Sr₂InRh₃O₈ in R3m, rhombohedral; r2SCAN; unit cell volume (hexagonal axes): 596.6 Å³; number of atoms in the cell: 42
Ti₂SeS₃ in Pm, monoclinic; r²SCAN+rVV10; unit cell volume: 120.2 Å³; number of formula units Z: 1
Mo₃S₅Se in R3, rhombohedral; rVV10; unit cell volume (hexagonal axes): 527.1 Å³; number of atoms in the cell: 27; volume per atom: 19.52 Å³
TiTaN₂ in P6₃/mmc, hexagonal; r2SCAN; unit cell volume (8 atoms): 80.48 Å³
In2CuO4 in I4/mmm; TM; unit cell volume: 162.0 Å³; number of atoms in the cell: 14
Mg3NiO4 in R-3m; r²SCAN+U; unit cell volume (hexagonal axes): 222.0 Å³; number of atoms in the cell: 24
KCN in Pnma, orthorhombic; r2SCAN; unit cell volume: 473.2 Å³; number of formula units Z: 4
ZrPtSn in P6₃mc, hexagonal; r2SCAN; unit cell volume: 123.4 Å³; number of atoms in the cell: 6